Computed values

DFT (r2SCAN) predicts that V6ReHg (No. 200) has a bulk modulus of 212 GPa.